At the r2SCAN+rVV10 level, BaAgBi (P-6m2) shows an energy of formation of -0.75 eV per atom.
At the DFT-r2SCAN level, Li₅NBr₂ (Immm) (for T = 300 K) shows a lattice thermal conductivity within one 100 nm grain (a) of 2.4 W/(m K), a lattice thermal conductivity within one 100 nm grain (b) of 1.4 W/(m K) and a lattice thermal conductivity within one 100 nm grain (c) of 1.3 W/(m K).
At the r2SCAN+U+rVV10 level, Rb₂MnI₂Br₄ (I4/mmm) shows a magnetisation of 0.12 T and a spin polarisation at Fermi level of 52 %.
According to DFT-HSE06, HgMgSeTe (Pmn21) has a calculated smallest direct gap of 1.135 eV and a hole mass (harmonic mean over directions) of 0.417 m_e.
At the r2SCAN+U+rVV10 level, CsAgMoBr₆ (C2) shows a nearest neighbours (Mo–Br) of 2.59 Å, a nearest neighbours (Ag–Br) of 2.63 Å and a nearest neighbours (Cs–Br) of 3.54 Å.
According to DFT-r2SCAN, Ag₁₃Au₃ (Amm2) has a resistivity times mean free path along worst axis of 10.8 ×10⁻¹⁶ Ω m².
According to DFT-r2SCAN, Y₂IrPtAl₄ (Amm2) has a volume of 19.1 Å³ per atom.
According to DFT-r2SCAN, Hf₂NbB₆ (P6/mmm) has a quadrupole coupling size (Nb) of 43.5 MHz, a highest NQR line (Nb) of 7.26 MHz, a field gradient Vzz (B) of -0.15 ×10²¹ V/m², a field gradient's asymmetry (B) of 0.02, a quadrupole coupling size (B) of 0.147 MHz and a highest NQR line (B) of 0.073 MHz.
At the DFT-r2SCAN level, a (100)-oriented surface of C15 CaNi₂ (Fd-3m) (terminated by 2 Ni over Ca) shows a work function of 3.69 eV.
According to DFT-r2SCAN, BaPdWO6 (P312) (at 300 K) has a lattice thermal conductivity of 3.8 W/(m K), an isotopically pure lattice thermal conductivity of 3.8 W/(m K), a lattice thermal conductivity in 100 nm grains of 2.9 W/(m K), a lattice thermal diffusivity of 1.8 mm²/s, an isochoric heat capacity of 2.08 MJ/(m³ K) and a heat capacity weighted anharmonic linewidth percent of frequency of 1.6.
At the DFT-PBEsol level, LaSnO (P4/nmm) shows a volume of 22.7 Å³ per atom.
According to r2SCAN+rVV10, Y6TeSe5 (C2/m) has a reflectance (450 nm) of 19 %, a reflectance (550 nm) of 50 %, a reflectance (633 nm) of 67 % and a reflectance (650 nm) of 69 %.
At the DFT-PBEsol level, tantalum phosphide (I4₁md) shows a shear modulus (Hill average) of 121.8 GPa, a Young's modulus (Hill average) of 308.4 GPa, an elastic constant C11 of 370.3 GPa, an elastic constant C12 of 183.8 GPa, an elastic constant C13 of 146.7 GPa and an elastic constant C33 of 302.6 GPa.
According to DFT-r2SCAN, RhPd₂Bi₄ (C2/m) has an energy of formation of -0.23 eV per atom.
According to DFT-PBEsol, Ga₂Al₄P₃Sb₃ (P-4m2) (biaxially strained by -2.4% in the (001) plane) has a hole mass (harmonic mean over directions) of 0.186 m_e, an energy relative to the unstrained cell of 9.661 meV/atom and a mean in-plane stress, positive in tension of -2.682 GPa.
According to DFT-r2SCAN, La8Si5Bi (I-4) has a resistivity times mean free path along worst axis of 98.9 ×10⁻¹⁶ Ω m².